Calculated properties

At the r²SCAN level, Ca3PdGa3 [C2/m, #12] shows a unit cell volume of 663.6 Å³ and a number of formula units Z of 4.

According to r²SCAN+rVV10, N3S4O2F [P21/c] has a unit cell volume (Z = 4) of 626.4 Å³.

According to r²SCAN, Ti5Au2Al [I4/mmm, #139] has a unit cell volume of 266.7 Å³, a number of atoms in the cell of 16 and a volume per atom of 16.67 Å³.

According to r²SCAN, Mg2IrTcO6 [P1, #1] has a unit cell volume (Z = 1) of 105.2 Å³.

According to GGA-PBE, HfTi3N4 [P4/mmm, #123] has a unit cell volume of 81.91 Å³ and a number of atoms in the cell of 8.

At the r²SCAN level, In4GaP4Bi [Imm2, #44] shows a unit cell volume of 535.3 Å³ and a number of formula units Z of 2.

According to PET-OMat-S (machine-learned potential), Hf3Co4Al [R-3m, #166] has a unit cell volume (hexagonal axes) of 355.1 Å³ and a number of formula units Z of 3.

At the r²SCAN+rVV10 level, CrSCl (chromium sulfide chloride) [F-43m, #216] shows a unit cell volume (Z = 16) of 964.3 Å³.

At the GGA-PBE level, W (tungsten) shows a unit cell volume (2 atoms) of 32.24 Å³ and a volume per atom of 16.12 Å³.

At the r²SCAN level, La9Al3N2 [P-3m1, #164] shows a unit cell volume (14 atoms) of 391.4 Å³.

According to GGA-PBEsol, VTa [P4/nmm] has a unit cell volume of 61.50 Å³ and a number of atoms in the cell of 4.

According to r²SCAN, SrGa2O4 (strontium gallate) [Pnma, #62] has a unit cell volume of 307.7 Å³ and a number of atoms in the cell of 28.

According to BEEF-vdW, Mg6S5Se [C2/m, #12] has a unit cell volume of 442.9 Å³ and a number of formula units Z of 2.

At the r²SCAN+SOC level, Hf3Zn2Ga [P-3m1, #164] shows a unit cell volume (Z = 1) of 106.6 Å³.

At the r²SCAN level, Ti2MnFe [Fm-3m] shows a unit cell volume (16 atoms) of 225.3 Å³ and a volume per atom of 14.08 Å³.

At the LDA level, Y3Pt2Hg3 [P-62m] shows a unit cell volume of 168.5 Å³ and a number of atoms in the cell of 8.

At the r²SCAN+D3(BJ)-ATM level, Rb4RuO4 [C2/m, #12] shows a unit cell volume of 375.1 Å³ and a number of atoms in the cell of 18.

According to GGA-PBEsol, ScPb2TaO6 [I4/m, #87] has a unit cell volume (Z = 2) of 263.8 Å³.

According to MACE-MPA-0 (machine-learned potential), TiNi2Cu [P4/mmm] has a unit cell volume of 49.82 Å³ and a number of formula units Z of 1.

According to SCAN, Ba2Zr2S5 [P4/mmm, #123] has a unit cell volume of 231.8 Å³ and a number of formula units Z of 1.

At the HSE06 level, zircon-type YAsO4 [I41/amd] shows a unit cell volume (24 atoms) of 314.2 Å³.

At the r²SCAN level, Sr2PtZn3 [Fmmm, #69] shows a unit cell volume (Z = 8) of 1159 Å³ and a volume per atom of 24.15 Å³.

At the r²SCAN level, pyrochlore Mn2In2O7 shows a unit cell volume of 917.8 Å³ and a number of atoms in the cell of 88.

According to r²SCAN+D3(BJ), NbW3Se7Te [P3m1, #156] has a unit cell volume of 257.4 Å³, a number of formula units Z of 1 and a volume per atom of 21.45 Å³.

According to GAM, LiSrP [P-6m2] has a unit cell volume (Z = 1) of 68.93 Å³.

At the r²SCAN level, Ag4Ti2S2Te3Se [P1, #1] shows a unit cell volume of 323.2 Å³ and a number of formula units Z of 1.

At the MACE-MPA-0 (machine-learned potential) level, InCuSnS3 [Ama2, #40] shows a unit cell volume of 514.3 Å³ and a number of formula units Z of 4.

According to r²SCAN+U, KNiO3 [P6_3/mmc, #194] has a unit cell volume (Z = 2) of 137.5 Å³.

At the r²SCAN level, NaSc5Ir4Ag2 [P4/mmm, #123] shows a unit cell volume of 215.3 Å³ and a number of formula units Z of 1.

At the r²SCAN level, Ta55Sb8Se10 [C2, #5] shows a unit cell volume of 2929 Å³ and a number of formula units Z of 2.

According to r²SCAN, LaCuIn [P63/mmc] (remark: doubtful: the cell's symmetry or starting geometry may have kept it from a lower structure) has a unit cell volume (6 atoms) of 148.6 Å³ and a volume per atom of 24.77 Å³.

According to r²SCAN, Ti6Ni5Ga [P-1, #2] has a unit cell volume (12 atoms) of 165.4 Å³ and a volume per atom of 13.78 Å³.